GaTeS3 [P21/c] was studied in r2SCAN+rVV10, where its mean phonon frequency (Ga) equals 181 cm-1, its mean phonon frequency (Te) equals 108 cm-1 and its mean phonon frequency (S) equals 233 cm-1.

Within r2SCAN meta-GGA, CuZnSnO₄ [Imma] is found to have a mean phonon frequency (Cu) of 209 cm-1, a mean phonon frequency (Zn) of 176 cm-1, a mean phonon frequency (Sn) of 211 cm-1 and a mean phonon frequency (O) of 450 cm-1.

SrFeIrO₆ [P312] was studied in r2SCAN+U, where its mean phonon frequency (Sr) equals 123 cm-1, its mean phonon frequency (Fe) equals 271 cm-1, its mean phonon frequency (Ir) equals 185 cm-1 and its mean phonon frequency (O) equals 423 cm-1.

MgBe₂As₂ [P-3m1] was studied in r2SCAN meta-GGA, where its mean phonon frequency (Mg) equals 193 cm-1, its mean phonon frequency (Be) equals 410 cm-1 and its mean phonon frequency (As) equals 167 cm-1.

Within r2SCAN+U, CrSnRuO6 [P42nm] is found to have a mean phonon frequency (Cr) of 303 cm-1, a mean phonon frequency (Sn) of 203 cm-1, a mean phonon frequency (Ru) of 265 cm-1 and a mean phonon frequency (O) of 465 cm-1.

LaSiP₃ [P2₁/c] was studied in r2SCAN meta-GGA, where its mean phonon frequency (La) equals 104 cm-1, its mean phonon frequency (Si) equals 349 cm-1 and its mean phonon frequency (P) equals 272 cm-1.

Within r2SCAN meta-GGA, Rb₄CuSi₂O₇ [P-1] is found to have a mean phonon frequency (Rb) of 85 cm-1, a mean phonon frequency (Cu) of 209 cm-1, a mean phonon frequency (Si) of 576 cm-1 and a mean phonon frequency (O) of 442 cm-1.

Within r2SCAN+U, olivine-type LiNiAsO₄ is found to have a mean phonon frequency (Li) of 327 cm-1, a mean phonon frequency (Ni) of 214 cm-1, a mean phonon frequency (As) of 330 cm-1 and a mean phonon frequency (O) of 471 cm-1.